Task: estimate the SevenNet-0 (machine-learned potential) result for SrGa2 [P6/mmm].
Answer: cell volume V (3 atoms) 79.06 Å³

Task: estimate the rev-vdW-DF2 result for CuCdH$_{2}$F$_{2}$ [Cmmm].
Answer: volume of the unit cell (Z = 2) 132.7 Å³

Q: What does rVV10 give for C$_{20}$H$_{16}$Br$_{4}$FeS$_{8}$Se$_{8}$ [P-1]?
A: The unit-cell volume (114 atoms) is 1782 Å³.

Q: What does HSE06 give for hafnium(IV) selenide [P4$_{2}$/nmc]?
A: The cell volume V is 141.6 Å³ and the number of formula units Z is 2.

Q: What does PBE give for Ba2CrMnO6 [P-3m1]?
A: The unit cell volume (10 atoms) is 138.7 Å³.

Task: estimate the SevenNet-0 (machine-learned potential) result for Zn$_{2}$KBSe$_{3}$Cl$_{2}$ [R32] (remark: doubtful: it relaxed to a cell whose proportions differ from the given one's by over 8%).
Answer: cell volume (hexagonal axes) 841.3 Å³, number of atoms in the cell 27 and volume per atom 31.16 Å³

Task: estimate the optB88-vdW result for diiron arsenide [P4/nmm].
Answer: cell volume (Z = 2) 76.62 Å³

Task: estimate the WC result for YCsS$_{2}$ [P6$_{3}$/mmc].
Answer: unit cell volume 223.7 Å³ and number of formula units Z 2

Q: What does r2SCAN give for AgZr$_{7}$ [Fm-3m]?
A: The cell volume (32 atoms) is 716.8 Å³.

Q: What does GFN1-xTB (tight binding) give for Ni$_{2}$Co$_{3}$Si$_{10}$ [Immm]?
A: The unit-cell volume (30 atoms) is 421.2 Å³.

Task: estimate the r2SCAN result for Nb$_{5}$Ti$_{3}$S$_{12}$ [P321].
Answer: unit-cell volume 361.0 Å³ and number of formula units Z 1

Task: estimate the PBEsol result for Ca2LaNbO6 [I4/m].
Answer: conventional cell volume 284.9 Å³ and number of formula units Z 2

Q: What does r2SCAN give for tantalum digermanide [I4/mcm]?
A: The conventional cell volume is 215.7 Å³ and the number of formula units Z is 4.

Task: estimate the r2SCAN result for Li3Ba2TaN4 [C2/c].
Answer: unit cell volume (Z = 4) 616.8 Å³

Task: estimate the r2SCAN result for InLi$_{2}$RbBrCl$_{5}$ [P1].
Answer: unit cell volume (Z = 1) 286.9 Å³

Task: estimate the PBE result for ruthenium ditelluride [Pa-3].
Answer: conventional cell volume (Z = 4) 269.7 Å³

Q: What does r2SCAN give for Sn$_{2}$RhNiLa [P4/nmm]?
A: The unit-cell volume (10 atoms) is 209.0 Å³ and the volume per atom is 20.90 Å³.

Q: What does optB88-vdW give for B2 ZnTm?
A: The conventional cell volume is 42.86 Å³, the number of atoms in the cell is 2 and the volume per atom is 21.43 Å³.

Q: What does r2SCAN give for Ca3Mn2Cu2Sb4 [P-3m1]?
A: The unit cell volume is 271.3 Å³, the number of formula units Z is 1 and the volume per atom is 24.66 Å³.

Task: estimate the HSE06 result for Ca$_{5}$SrO$_{6}$ [C2/m].
Answer: cell volume 344.7 Å³ and number of formula units Z 2

Task: estimate the r2SCAN result for CoCd$_{6}$ [R-3] (remark: doubtful: the cell isn't fully relaxed).
Answer: unit cell volume (hexagonal axes, 21 atoms) 426.1 Å³ and volume per atom 20.29 Å³

Task: estimate the PBEsol result for TlNa$_{4}$Cl$_{4}$Br [R-3m].
Answer: volume of the unit cell (hexagonal axes, 30 atoms) 734.9 Å³ and volume per atom 24.50 Å³

Q: What does PBEsol give for K2Al2SeS3 [Cm]?
A: The cell volume is 335.2 Å³ and the number of formula units Z is 2.

Q: What does SevenNet-0 (machine-learned potential) give for NbHf$_{2}$TiO$_{8}$ [C2/m]?
A: The unit cell volume is 291.6 Å³, the number of formula units Z is 2 and the volume per atom is 12.15 Å³.